Computed values

Within r2SCAN+rVV10, Cs4SbBr (space group C2/c) is found to have a magnitude of CQ(Br) of 54.6 MHz and a highest nuclear quadrupole resonance frequency of bromine of 27.3 MHz. Within r²SCAN, GdCo2Si2 (space group I4/mmm) is found to have a magnitude of CQ(Co) of 39.6 MHz, a highest nuclear quadrupole resonance frequency of cobalt of 8.49 MHz, an EFG tensor eigenvalue Vzz for Si of 2.36 ×10²¹ V/m² and a η of the EFG at Si of 0.00. LaAg3In2 (space group Cmmm) was studied in r²SCAN, where its magnitude of CQ(In) equals 93.8 MHz and its highest nuclear quadrupole resonance frequency of indium equals 15.6 MHz. Within r2SCAN+rVV10, MgAl2Te4 (space group I-42m) is found to have a magnitude of CQ(Al) of 0.326 MHz, a highest nuclear quadrupole resonance frequency of aluminum of 0.098 MHz, an EFG tensor eigenvalue Vzz for Te of -29.0 ×10²¹ V/m² and a η of the EFG at Te of 0.66. LaNi2GeAs (space group P4/nmm) was studied in r²SCAN, where its magnitude of CQ(Ge) equals 51.3 MHz, its highest nuclear quadrupole resonance frequency of germanium equals 8.56 MHz, its EFG tensor eigenvalue Vzz for As equals 3.30 ×10²¹ V/m², its η of the EFG at As equals 0.00, its magnitude of CQ(As) equals 24.8 MHz and its highest nuclear quadrupole resonance frequency of arsenic equals 12.4 MHz. Within r²SCAN, Ba3Mg2Cu2P4 (space group P-3m1) is found to have a magnitude of CQ(Cu) of 63.0 MHz and a highest nuclear quadrupole resonance frequency of copper of 31.5 MHz. Within r²SCAN, CaCoRhGe2 (space group I-4m2) is found to have a magnitude of CQ(Co) of 23.8 MHz, a highest nuclear quadrupole resonance frequency of cobalt of 5.11 MHz, an EFG tensor eigenvalue Vzz for Rh of -0.32 ×10²¹ V/m², a η of the EFG at Rh of 0.32, an EFG tensor eigenvalue Vzz for Ge of 6.07 ×10²¹ V/m² and a η of the EFG at Ge of 0.17. Within r²SCAN, Pt2ScO6 (space group P-31m) is found to have a magnitude of CQ(O) of 7.52 MHz and a highest nuclear quadrupole resonance frequency of oxygen of 2.20 MHz.